{"formula": "Hf2SnS4Se2", "sg": "P3m1, no. 156", "xc": "LDA", "formation energy [eV per atom]": -1.21}
{"formula": "bcc Na (110) on tetragonal MgF2 (110)", "xc": "r2SCAN+rVV10", "shortest distance across [Å]": 2.43, "interface dipole [eV]": -0.39}
{"formula": "Pd4AuBi", "sg": "C2/m, no. 12", "xc": "r2SCAN", "interband ε2 (3 eV)": 12, "interband ε2 (5 eV)": 6.8}
{"formula": "SnGeSe2", "sg": "Pmc21", "xc": "GW (G0W0@r2SCAN)", "calculated least direct gap [eV]": 1.62, "quasiparticle weight at valence top": 0.77, "quasiparticle weight at conduction bottom": 0.78, "calculated band gap with spin-orbit coupling [eV]": 1.22, "calculated least direct gap with spin-orbit coupling [eV]": 1.56}
{"formula": "RbCdAuSe2", "sg": "Cmme, no. 67", "xc": "r2SCAN+rVV10", "field gradient Vzz (Rb) [×10²¹ V/m²]": 1.13, "quadrupole coupling size (Rb) [MHz]": 3.64, "highest NQR line (Rb) [MHz]": 1.82, "field gradient Vzz (Cd) [×10²¹ V/m²]": 5.74, "field gradient's asymmetry (Cd)": 0.53}
{"formula": "SrCaPt4", "sg": "F-43m, no. 216", "xc": "r2SCAN", "reflectance (450 nm) [%]": 49, "reflectance (550 nm) [%]": 61, "reflectance (633 nm) [%]": 61, "reflectance (650 nm) [%]": 63}
{"formula": "W2Ir5Pt", "sg": "Amm2", "xc": "r2SCAN", "interband ε2 (0.5 eV)": 111, "interband ε2 (0.75 eV)": 58, "interband ε2 (1 eV)": 37, "interband ε2 (1.25 eV)": 34, "interband ε2 (1.5 eV)": 29, "interband ε2 (2 eV)": 29}
{"formula": "MgHfZr", "sg": "I4mm, no. 107", "xc": "r2SCAN", "shear modulus [GPa]": 39, "Young's modulus [GPa]": 97}